- bixbyite In2O3 [Ia-3], W on In's site next to a vacancy of In: HSE binding energy Eb (EF = Ev + Eg/2, positive means attraction) 1.54 eV, binding energy Eb (n-type limit, EF = Ec, positive means attraction) 3.89 eV, binding energy Eb (neutral pair from neutral constituents, positive means attraction) 5.44 eV
- MgCrBO4 [Pnma, no. 62]: r2SCAN+U magnetization M 0.00 μ_B/atom
- CuFe2S4 [R3m, no. 160], double counting: fixed, kelvin: 600: PBEsol+DMFT at 600 K with a fixed double counting DMFT magnetic-ion character of the band-edge states (lesser of the two edge values, 0 if there is no gap or a broad band defines it) 0.00 %
- CaPt2In [P63/mmc, no. 194]: r²SCAN hyperbolic bandwidth 0.00 eV, mean ε2 over 800–2500 nm (interband only, no Drude term) 39
- Na3MoO3F3 [R3, no. 146]: r2SCAN with the gap of HSE06, with independent particles optical constant k of the film at 532 nm 0.00, film n at 532 nm 1.72
- amorphous HfSiO4, N atom occupying an O site, avg. over sites, EF = 0 at the VBM, N2 and O2 molecule references: r²SCAN (remark: the same calculation in HSE06 failed its lab check; a learned potential made the glass) formation energy of the +1 charge state 4.50 eV, formation energy of the 0 charge state 5.27 eV, formation energy of the -1 charge state 6.79 eV
- Sr2RhHfO6 [Fm-3m]: r²SCAN density of states at the Fermi level with spin-orbit coupling 0.34 per eV per atom
- AgHS [Aem2], +1.5% biaxial strain in the (100) plane, other dimensions held: HSE06+D3 lowest zone-centre optic mode frequency (negative when imaginary) 48.69 1/cm
- orthopyroxene LiInGe2O6: HSE theoretical smallest direct band-gap energy Eg,dir 4.55 eV
- TmHfF7 [P21, no. 4]: r²SCAN ΔE(VB1–VB2) 0.01 eV
- KSrSb [F-43m, no. 216]: SevenNet-l3i5 (machine-learned potential) enthalpy of formation -0.69 eV per atom
- IST (In3SbTe2) [Immm, no. 71], Mössbauer hyperfine parameters of 121Sb: r2SCAN+rVV10 δ(Sb) relative to InSb -0.63 mm/s, Sb quadrupole coupling constant 1.33 mm/s, EFG Vzz (Sb) -3.04 ×10²¹ V/m², asymmetry parameter η of the Sb EFG tensor 0.86